First-principles data

optB88-vdW predicts that MoHf (Fd-3m) has a density of states within about 0.2 eV of the Fermi level of 1.246 states/eV per atom and a mean Fermi velocity of 5.026 10⁵ m/s. LDA gives Co2ZrAs2 (I4/mmm) a density of states within about 0.2 eV of the Fermi level of 0.508 states/eV per atom, a spin polarisation near the Fermi level of -18.21 % and a largest spin moment on one atom of 0.596 μB. r2SCAN predicts that Al2Fe7 (P-3m1) (+1.2% (0001) biaxial strain) has a density of states within about 0.2 eV of the Fermi level of 0.494 states/eV per atom, a spin polarisation near the Fermi level of -39.86 %, a largest spin moment on one atom of 2.696 μB, an energy relative to the unstrained cell of 3.981 meV/atom and a mean in-plane stress, positive in tension of 4.364 GPa. r2SCAN gives BiTe (Fm-3m) a density of states within about 0.2 eV of the Fermi level of 0.801 states/eV per atom and a mean Fermi velocity of 11.97 10⁵ m/s. r2SCAN gives a (100) film of Pd2Zn5 (about 13 Å thick) a density of states within about 0.2 eV of the Fermi level of 0.344 states/eV per atom. HSEsol predicts that In2Cu2AgNi (P3m1) has a density of states within about 0.2 eV of the Fermi level of 0.237 states/eV per atom. mBEEF predicts that Rh7W (Fm-3m) has a density of states within about 0.2 eV of the Fermi level of 0.775 states/eV per atom. TM gives Hf2InC (R-3m) a density of states within about 0.2 eV of the Fermi level of 0.226 states/eV per atom and a mean Fermi velocity of 6.446 10⁵ m/s.